Computed values

Within r2SCAN, the (001) surface plane of Ba4B2ON4 [Cmce, no. 64] (outermost layer Ba, subsurface 2 N, from the bulk band edges) is found to have a surface ionization potential of 3.48 eV. Within r2SCAN, Ho3Pd3Ga8 [Immm] (remark: 4f moments left out) is found to have a total magnetic moment per atom of 0.00 μB/atom. Within r²SCAN+rVV10, the tetragonal AgIn5Se8(001)/cubic Si(100) interface is found to have a shortest nearest-neighbour distance across the interface of 2.25 angstrom and a dipole potential step across the interface of 0.54 eV. Within r2SCAN, Tm3Ir [Pnma, no. 62] (remark: 4f levels left out) is found to have a theoretical electronic band gap of 0.00 eV.